Calculated properties

orthorhombic LaYTe6 (space group Amm2) / PBE+D3(BJ) / cell volume (Z = 2) 481.0 Å³
cubic CuSn2 (space group Fm-3m) / DFT-PBEsol / volume of the conventional unit cell 260.9 Å³ / number of formula units Z 4
rhombohedral Lu3AlO6 (space group R-3) / DFT (r2SCAN) / unit-cell volume (hexagonal axes) 741.6 Å³ / number of atoms in the cell 60
Tl2O3 (space group Ia-3) / optB86b-vdW / volume of the conventional unit cell 1218 Å³ / number of formula units Z 16